First-principles data

SrZnF4(001)/TiP2S6(100) heterostructure / r2SCAN+rVV10 with HSE06 band edges / VBM of SrZnF4 relative to TiP2S6 -2.69 eV / CBM of SrZnF4 relative to TiP2S6 2.64 eV
PdTi4N3 (P63/mmc) / r2SCAN meta-GGA / volumetric mass density 6.38 g/cm³ / formation energy ΔE_cp relative to the most competing phases 56 meV per atom / atomisation energy per atom 6.24 eV atom⁻¹ / density of states at the Fermi energy 0.45 per eV per atom
ordered W0.6Mo0.4SSe (Cm), 2D form, 1 layer / r2SCAN+D3(BJ) / cleavage energy E_cl 0.45 J/m²
BaAl2O(BO3)2 (R32), point defect V_O, site 18f at 0.03 0.57 0.93 / r2SCAN with HSE06 band edges / no. of unpaired electrons for defect charge +2 0.00 / no. of unpaired electrons for defect charge 0 0.00 / no. of unpaired electrons for defect charge -1 1